Simulation summary

trigonal Pb₃Cd₃Sb₂WO₁₄ in P321, #150 | CHGNet 0.3.0 (machine-learned potential) | unit cell volume (Z = 1): 397.9 Å³
LaYS3 in Cmc21 | r²SCAN+rVV10 | volume of the conventional unit cell: 480.4 Å³ | number of formula units Z: 4
fct PtCo | PBE | conventional cell volume (2 atoms): 26.98 Å³
monoclinic MoK₂O₃S in C2/m, #12 | r²SCAN+rVV10 | cell volume V: 553.6 Å³ | number of formula units Z: 4